Simulation summary

| Compound | Symmetry | Case | Method | Remark | Result |
|---|---|---|---|---|---|
| HfV2 | I4122, #98 | - | r²SCAN | - | 5d-projected local density of states at the Fermi level per eV per hafnium atom 1.14; 3d-projected local density of states at the Fermi level per eV per vanadium atom 1.05 |
| In5As3Sb2 | C2/m | - | GGA-PBEsol | - | bulk modulus 64 GPa |
| CoPt3O6 | Cmmm | - | r2SCAN+U | - | magnetic moment 0.0 μB/atom |
| cesium hexafluoroplatinate(IV) (Cs2PtF6) | P-3m1, #164 | - | r²SCAN | - | rms displacement of Cs along c at 298 K 0.151 Å; rms displacement of Cs perpendicular to c at 298 K 0.135 Å; rms displacement of Pt along c at 298 K 0.125 Å; rms displacement of Pt perpendicular to c at 298 K 0.110 Å; rms displacement of F along c at 298 K 0.165 Å; rms displacement of F perpendicular to c at 298 K 0.148 Å |
| BaIn2P2 (0001) | P63/mmc, #194 | half a layer of Ba termination above P, from the bulk band edges | HSE | The ionisation energy lies outside the usual range, so it may be wrong | surface IP 1.1 eV |
| C4Fe4LaSr3 | I4mm, #107 | - | r²SCAN | - | wavenumber of the lowest-lying optical phonon at the Brillouin zone centre (negative if imaginary) 65.03 cm⁻¹ |
| Mn3Rh4V | Pmmm, #47 | - | r²SCAN | - | electric field gradient Vzz at V 1.27 ×10²¹ V/m²; (Vxx − Vyy)/Vzz at the V site 0.25; absolute value of the nuclear quadrupole coupling constant of vanadium 1.60 MHz; maximum vanadium nuclear quadrupole resonance (NQR) frequency 0.340 MHz |
| gold(I) sulfide (Au2S) | Pn-3m, #224 | (110) surface plane | r²SCAN | may be polar | E_surf 0.8 J/m² |
| Pb(100) (Fm-3m) on Mg3BN3(10-12) (P63/mmc) | - | - | r2SCAN+rVV10 | - | shortest interfacial contact distance 2.37 Å |
| Hf3Mn2Si3 | Cmcm | - | r²SCAN | - | C44 93.6 GPa; C55 120 GPa; C66 123 GPa |
| CdPbSn2Te4 | P-1, #2 | - | r²SCAN | doubtful: the cell's symmetry or starting geometry may have kept it from a lower structure | lattice constant a 4.498 Å; b 7.722 Å; lattice constant c 7.795 Å |
| Al2GeSe | I-42d | Ge on Al's site | r2SCAN with HSE06 band edges | - | N_unpaired (q = +1) 0.00; N_unpaired (q = 0) 1; N_unpaired (q = -1) 0.00 |
| ordered CsGe0.5Si0.5Te2 | Fddd, #70 | - | r2SCAN+rVV10 | - | average atomic basin volume of cesium from Bader analysis 43.1 Å3; average atomic basin volume of germanium from Bader analysis 24.4 Å3; average atomic basin volume of silicon from Bader analysis 16.0 Å3; average atomic basin volume of tellurium from Bader analysis 50.8 Å3 |
| Ag2CdGeSe3Te | Cm, #8 | (010)-plane biaxial strain: +1.6%, cell clamped out of plane | PET-OMat-S (machine-learned potential) | - | energy relative to the unstrained structure 4.372 meV atom⁻¹; mean biaxial stress (tension positive) 1.463 GPa |
| NbPtRu | Cmcm, #63 | - | r²SCAN | - | free-carrier plasma energy without interband screening 4.87 eV; lowest unscreened intraband plasma energy over electric-field directions 3.93 eV; energy of the lowest-lying plasmon 13.03 eV; solar absorptance of an opaque sample 36 %; luminous transmittance of a 10 nm thick film 13 %; hyperbolic bandwidth 0.00 eV |
| ordered LaZn0.25Cd0.5Hg0.25Si | C2, #5 | - | GGA-PBEsol | - | volume 24 Å^3/atom |